r²SCAN predicts that RhSbP (P21/c) has a density of 7.65 g/cm³, an energy above competing phases of -4 meV/atom and a cohesive energy of 4.42 eV/atom.

r²SCAN predicts that Ac₂RuPd (Fm3̄m) has a density of 10.56 g/cm³, a cohesive energy of 4.67 eV/atom and a states at Fermi level of 0.526 per eV per atom.